DFT results

[DFT-r2SCAN] Ca4 Ge4 O20 Ti3 Zr1 (P1̄): mean Bader charge on calcium atoms = 1.64 e, mean Bader charge on zirconium atoms = 2.72 e, mean Bader charge on titanium atoms = 2.39 e, mean Bader charge on germanium atoms = 2.46 e, mean Bader charge on oxygen atoms = -1.31 e
[DFT-r2SCAN] In1 Pt3 Si4 Sr2 (P4̄m2): mean Bader charge on strontium atoms = 1.38 e, mean Bader charge on platinum atoms = -1.63 e, mean Bader charge on indium atoms = 0.37 e, mean Bader charge on silicon atoms = 0.44 e
[DFT-r2SCAN] Y6P2NS3 (C2/m): mean Bader charge on yttrium atoms = 1.80 e, mean Bader charge on phosphorus atoms = -2.02 e, mean Bader charge on nitrogen atoms = -2.07 e, mean Bader charge on sulfur atoms = -1.56 e
[DFT-r2SCAN] Ca7Pd3 (P63mc): mean Bader charge on calcium atoms = 1.10 e, mean Bader charge on palladium atoms = -2.55 e
[r2SCAN+rVV10] CsKGeSe2S (C2/m): mean Bader charge on cesium atoms = 0.80 e, mean Bader charge on potassium atoms = 0.83 e, mean Bader charge on germanium atoms = 1.20 e, mean Bader charge on selenium atoms = -0.94 e, mean Bader charge on sulfur atoms = -0.94 e
[DFT-r2SCAN] Pd1 Pt3 W2 (Pmm2): mean Bader charge on tungsten atoms = 1.12 e, mean Bader charge on palladium atoms = -0.32 e, mean Bader charge on platinum atoms = -0.64 e
[DFT-r2SCAN] Ag2 Si1 Sr8 (Cm): mean Bader charge on strontium atoms = 0.95 e, mean Bader charge on silver atoms = -2.47 e, mean Bader charge on silicon atoms = -2.67 e
[DFT-r2SCAN] As2 Rh3 Sr1 (C2/m): mean Bader charge on strontium atoms = 1.38 e, mean Bader charge on rhodium atoms = -0.29 e, mean Bader charge on arsenic atoms = -0.25 e